Simulation summary

LiCsAs [C2/m] was studied in r²SCAN+rVV10, where its occupation n_5p per Cs atom equals 5.9, its occupied Cs 5p band centre relative to the VBM equals -10.06 eV, its occupation n_4s per As atom equals 1.7, its occupied As 4s band centre relative to the VBM equals -9.76 eV, its occupation n_4p per As atom equals 4.4 and its occupied As 4p band centre relative to the VBM equals -1.68 eV.
Within r2SCAN, Pt<sub>5</sub>Ba<sub>2</sub>Ge<sub>4</sub> [Cmce] is found to have an occupation n_4p per Ge atom of 3.0 and a germanium 4p band centre (filled states only, Fermi level at zero) of -3.91 eV.